DFT results

Hf₇SiO₁₆ (P1) by r2SCAN -> electron effective mass 5.30 m_e
Sn₂USe₄ (Pbam) by r²SCAN+rVV10 -> electron effective mass 2.30 m_e
SnLi₂Se₃ (Imm2) by PBEsol -> electron effective mass 0.23 m_e
ZnTl₂GeCl₆ (R-3) by r²SCAN+rVV10 -> electron effective mass 0.37 m_e
As₄SO₇ (P-1) by rev-vdW-DF2 -> electron effective mass 1.13 m_e
BaRbCl₃ (R-3), with the lattice vectors of RbPbCl₃ by r2SCAN -> electron effective mass 0.47 m_e
LiMg2OsH7 (P63/mmc) by r2SCAN -> electron effective mass 0.85 m_e
K₂Fr₂OCl₂ (I4/mmm) by LDA -> electron effective mass 0.32 m_e
Na₃H₂F (P-3m1) by r2SCAN -> electron effective mass 0.53 m_e
Co₂Tl₃F₇ (C2) by r²SCAN+U+rVV10 -> electron effective mass 0.75 m_e
CH4N2Se (Pmc21), +1.8% shear strain between [100] and [001] by LDA -> electron effective mass 1.66 m_e
CAsF₅N₂OSe₂ (P2₁/c), with the lattice vectors of CAsF₅N₂OS₂ by r²SCAN+rVV10 -> electron effective mass 3.37 m_e
AmK₃Si₂O₇ (Cmcm) by r2SCAN -> electron effective mass 17.00 m_e
ThSe₂ (Pnma) by r²SCAN+rVV10 -> electron effective mass 0.74 m_e
KRbSeS (P3m1) by r²SCAN+rVV10 -> electron effective mass 0.40 m_e
Sn₃CdMg₂O₆ (Cm), +2.25% shear, axes [100] and [010] by vdW-DF2 -> electron effective mass 0.36 m_e